DFT results

ordered Cs0.2K0.8I [No. 71]
functional: r2SCAN+rVV10
highest phonon frequency: 140 cm-1
highest longitudinal phonon frequency at gamma: 140 cm-1
mean phonon frequency: 73 cm-1
Debye temperature of the mean phonon frequency: 139 K
widest phonon gap: 0 cm-1
zero point energy: 13.5 meV/atom

CsCl-type RhIn [No. 221]
functional: r2SCAN
highest phonon frequency: 208 cm-1
mean phonon frequency: 137 cm-1
Debye temperature of the mean phonon frequency: 263 K
widest phonon gap: 0 cm-1
zero point energy: 25.5 meV/atom
isochoric specific heat at 298 K: 0.220 J/(g K)

Na2Gd2MgSi4O12F2 [No. 14]
functional: r2SCAN
highest phonon frequency: 1092 cm-1
highest longitudinal phonon frequency at gamma: 1092 cm-1
mean phonon frequency: 432 cm-1
Debye temperature of the mean phonon frequency: 828 K
widest phonon gap: 129 cm-1
zero point energy: 80.3 meV/atom

Ag2HgGeTe2Se2 [Fmm2]
functional: r2SCAN+rVV10
remark: has imaginary modes; may be too low, without LO-TO splitting
highest phonon frequency: 252 cm-1

Cs2Pd3Te4 [No. 69]
functional: r2SCAN+rVV10
highest phonon frequency: 213 cm-1
mean phonon frequency: 104 cm-1
Debye temperature of the mean phonon frequency: 199 K
widest phonon gap: 25 cm-1
zero point energy: 19.3 meV/atom
isochoric specific heat at 298 K: 0.199 J/(g K)

BaSrMgS3 [Pnma]
functional: r2SCAN+rVV10
highest phonon frequency: 404 cm-1
highest longitudinal phonon frequency at gamma: 404 cm-1
mean phonon frequency: 184 cm-1
Debye temperature of the mean phonon frequency: 353 K
widest phonon gap: 19 cm-1
zero point energy: 34.2 meV/atom

MnSc2S4 [No. 12]
functional: r2SCAN
highest phonon frequency: 397 cm-1
highest longitudinal phonon frequency at gamma: 396 cm-1
mean phonon frequency: 217 cm-1
Debye temperature of the mean phonon frequency: 416 K
widest phonon gap: 0 cm-1
zero point energy: 40.3 meV/atom

Na2CuAs [No. 63]
functional: r2SCAN
highest phonon frequency: 306 cm-1
highest longitudinal phonon frequency at gamma: 306 cm-1
mean phonon frequency: 144 cm-1
Debye temperature of the mean phonon frequency: 277 K
widest phonon gap: 19 cm-1
zero point energy: 26.8 meV/atom